| Crystal | Symmetry | Functional | Remark | Result |
|---|---|---|---|---|
| SrGa2As2 | P2/m | DFT-r2SCAN | - | conventional cell volume 487.4 Å³; number of formula units Z 4 |
| rhombohedral Mg2 S1 Se4 Zn3 | #160 | PBE0 | - | unit-cell volume (hexagonal axes, 30 atoms) 709.8 Å³; volume per atom 23.66 Å³ |
| tetragonal MgTiGa2 intermetallic | #123 | MS-B86bl | - | unit cell volume (4 atoms) 66.15 Å³; volume per atom 16.54 Å³ |
| tetragonal CrRh6Ru intermetallic | #123 | MS-PBEl | doubtful | unit-cell volume (Z = 1) 108.4 Å³ |
| cubic lead(II) oxide | #221 | DFT-HSE06 | - | volume of the unit cell (Z = 1) 31.90 Å³; volume per atom 15.95 Å³ |
| cubic magnesium sulfate | #216 | DFT-r2SCAN | - | conventional cell volume 475.2 Å³; number of formula units Z 4 |
| Ti6PtPd | Pm-3 | rev-vdW-DF2 | - | unit cell volume 126.2 Å³; number of atoms in the cell 8 |
| orthorhombic Ni2CuAl5 intermetallic | #44 | BEEF-vdW | - | unit cell volume 217.8 Å³; number of atoms in the cell 16; volume per atom 13.61 Å³ |
| orthorhombic MnInAlS4 (manganese indium aluminum sulfide) | #62 | DFT-r2SCAN | - | volume of the unit cell (28 atoms) 587.2 Å³ |
| rhombohedral strontium nitride bromide | #166 | DFT-PBE | - | conventional cell volume (hexagonal axes, 12 atoms) 301.1 Å³; volume per atom 25.09 Å³ |
| Cu3MoSe4 | P-43m | DFT-r2SCAN | - | unit cell volume (8 atoms) 179.2 Å³ |
| orthorhombic Mg2CdO3 (magnesium cadmium oxide) | #71 | SevenNet-l3i5 (machine-learned potential) | - | volume of the unit cell 133.1 Å³; number of formula units Z 2 |
| tetragonal PtAgAuZn intermetallic | #99 | DFT-r2SCAN | - | unit-cell volume 63.24 Å³; number of atoms in the cell 4 |
| rhombohedral bismuth ferrite | #161 | rev-vdW-DF2 | - | conventional cell volume (hexagonal axes, 30 atoms) 371.7 Å³ |
| orthorhombic FeCo2NiB2 (iron cobalt nickel boride) | #42 | DFT-r2SCAN | - | unit-cell volume 210.4 Å³; number of atoms in the cell 24 |
| orthorhombic Hf2PdN (hafnium palladium nitride) | #63 | SevenNet-l3i5 (machine-learned potential) | - | unit cell volume 241.8 Å³; number of formula units Z 4; volume per atom 15.11 Å³ |
| Sn4AlInN2 | P-6m2 | DFT-PBEsol | - | volume of the unit cell (8 atoms) 154.2 Å³ |
| orthorhombic La3Ag2Zn2Si4 (lanthanum silver zinc silicide) | #71 | DFT-r2SCAN | - | unit cell volume (22 atoms) 468.8 Å³; volume per atom 21.31 Å³ |
| monoclinic Cs3KAg2As2 (cesium potassium silver arsenide) | #6 | PET-MAD-S 1.6+D3(BJ) (machine-learned potential) | - | unit-cell volume 272.5 Å³; number of formula units Z 1; volume per atom 34.06 Å³ |
| AuGeAs2 | C2/m | DFT-r2SCAN | - | conventional cell volume 161.5 Å³; number of atoms in the cell 8 |
| In2AlN3 | P3m1 | DFT-PBEsol | - | cell volume V (Z = 1) 82.61 Å³ |
| trigonal MgCd5O6 (magnesium cadmium oxide) | #157 | DFT-r2SCAN | - | unit cell volume (12 atoms) 187.1 Å³ |
| cubic zirconium(IV) nitride | #220 | DFT-PBE | - | unit-cell volume 451.7 Å³; number of atoms in the cell 28; volume per atom 16.13 Å³ |
| tetragonal Mg4 S1 Se1 Te2 | #111 | DFT-r2SCAN | - | unit-cell volume 229.5 Å³; number of atoms in the cell 8; volume per atom 28.69 Å³ |
| BaCaHfZrO6 | F-43m | MACE-MPA-0 (machine-learned potential) | - | unit-cell volume 584.9 Å³; number of atoms in the cell 40; volume per atom 14.62 Å³ |
| rhombohedral Tl2Sn2Se3 (thallium tin selenide) | #166 | DFT-PBE | - | volume of the unit cell (hexagonal axes, Z = 3) 644.1 Å³ |
| monoclinic Cs2Ag2USe4 (cesium silver uranium selenide) | #12 | r²SCAN+rVV10 | - | unit cell volume 532.6 Å³; number of formula units Z 2 |
| monoclinic RuPtCu2Al8 intermetallic | #5 | SevenNet-l3i5 (machine-learned potential) | - | unit cell volume 371.5 Å³; number of atoms in the cell 24 |
| Ruddlesden-Popper strontium orthotitanate | #139 | DFT-PBEsol | - | unit cell volume 188.1 Å³; number of formula units Z 2; volume per atom 13.44 Å³ |
| tetragonal Cu1 In2 N4 P1 | #82 | DFT-r2SCAN | - | conventional cell volume (16 atoms) 196.8 Å³; volume per atom 12.30 Å³ |
| orthorhombic Br1 F3 Pd1 Tl2 | #38 | DFT-r2SCAN | - | unit cell volume (14 atoms) 307.0 Å³ |
| orthorhombic Mn2PtB2 (manganese platinum boride) | #65 | mBEEF | - | volume of the conventional unit cell (Z = 2) 103.2 Å³ |